DFT results

Compound; Symmetry; Method; Result
V₄SiTe₄; #55; r2SCAN+rVV10; "energy above hull 51 meV/atom; cohesive energy 4.39 eV/atom; states at Fermi level 0.31 per eV per atom; unenhanced Sommerfeld coefficient 6.48 mJ/(mol K²); density 5.91 g/cm³; formation energy with spin-orbit coupling -0.541 eV/atom"
GaZn₄Au₃; #123; DFT-r2SCAN; "energy above hull 64 meV/atom; cohesive energy 2.52 eV/atom; states at Fermi level 0.26 per eV per atom; unenhanced Sommerfeld coefficient 4.88 mJ/(mol K²); density 12.19 g/cm³; formation energy with spin-orbit coupling -0.155 eV/atom"
KRb₆O₄; #186; r2SCAN+rVV10; "energy above hull 39 meV/atom; cohesive energy 2.68 eV/atom; states at Fermi level 0.89 per eV per atom; unenhanced Sommerfeld coefficient 23.1 mJ/(mol K²); density 3.96 g/cm³"
TcScCa₂O₆; #14; DFT-r2SCAN; "energy above hull 0.0 meV/atom; cohesive energy 6.06 eV/atom; states at Fermi level 0.17 per eV per atom; unenhanced Sommerfeld coefficient 4.1 mJ/(mol K²); density 4.46 g/cm³"
Ag₃Te₂; #113; r2SCAN+rVV10, harmonic; "top of the phonon spectrum by r2SCAN 159 cm⁻¹; vibrational entropy at 298 K by r2SCAN 239.0 J/(mol K); most imaginary phonon (negative, or 0 if there is none) by r2SCAN 0 cm⁻¹; root-mean-square displacement of Ag along one axis at 0 K by r2SCAN 0.0474 Å; mean frequency of Ag's vibrations by r2SCAN 90 cm⁻¹; mean force constant of Ag by r2SCAN 61 N/m"
SnGeO₄; #60; PET-MAD, harmonic, on a structure that the potential relaxed and DFT didn't; "ratio of the lowest phonon gap's upper edge to its lower (1 if there is no gap) by a learned potential 1.02; zero-point energy by a learned potential 77.9 meV per atom; vibrational entropy at 298 K by a learned potential 91.8 J/(mol K)"
Al₂Fe₉V; #123; DFT-r2SCAN; "energy above hull 60 meV/atom; cohesive energy 4.59 eV/atom; states at Fermi level 0.42 per eV per atom; unenhanced Sommerfeld coefficient 11.9 mJ/(mol K²); density 6.97 g/cm³"
La6ScAg5; Cmmm; DFT-r2SCAN; "energy above hull 50 meV/atom; cohesive energy 3.67 eV/atom; states at Fermi level 0.76 per eV per atom; unenhanced Sommerfeld coefficient 21.6 mJ/(mol K²); density 6.95 g/cm³"